Calculated properties

Crystal, Theory, Interface spacing [angstrom]
Ni(001) on top of α-silicon nitride-structured Si3N4(0001), r2SCAN+rVV10, 1.19
Ir(111) on top of Y2Si2O7(111), r2SCAN+rVV10, 1.99
Nb(110) on top of Mo2C(111), r2SCAN+rVV10, 1.39
Fe(110) on YTaO4(010) (M′-fergusonite structure), r2SCAN+rVV10, 1.73
W(110) on top of Li3PO4(010), r2SCAN+rVV10, 2.42
Mo(110) on top of Mg-terminated KMgF3(001), r2SCAN+rVV10, 2.49
Ag(001) on top of Sc2O3(110), r2SCAN+rVV10, 2.20
Ag(111) on top of LiNbO3(11−20), r2SCAN+rVV10, 2.25
Cu(001) on top of polar orthorhombic hafnia-structured ZrO2(100), r2SCAN+rVV10, 1.71
Cu(001) on Pb-ended PbTiO3(100) (tetragonal perovskite structure), r2SCAN+rVV10, 2.34
TiAl(101) on top of MoO2(−101), r2SCAN+rVV10, 0.97
K(110) on top of La2O3(0001), r2SCAN+rVV10, 2.79
Cu(111) on top of rutile-structured SiO2(110), r2SCAN+rVV10, 1.99
Cu(001) on LiTaO3(10−10) (lithium niobate structure), r2SCAN+rVV10, 1.69
Al(111) on top of LaGaO3(120), r2SCAN+rVV10, 1.70
Bi(0001) on top of SnO2(100), r2SCAN+rVV10, 2.31
Rh(111) on top of Ta-terminated tungsten carbide-structured TaN(0001), r2SCAN+rVV10, 2.26
Co(0001) on GeO2(101) (rutile structure), r2SCAN+rVV10, 1.48
Al(111) on top of BeAl2O4(101), r2SCAN+rVV10, 1.21
Au(111) on top of SrSnO3(001), r2SCAN+rVV10, 2.17
Ir(001) on top of NiSi2(110), r2SCAN+rVV10, 1.93
Rh(001) on top of SnO2(110), r2SCAN+rVV10, 1.62
W(110) on top of La2O3(0001), r2SCAN+rVV10, 1.49
Ni(001) on YTaO4(−111) (M′-fergusonite structure), r2SCAN+rVV10, 1.86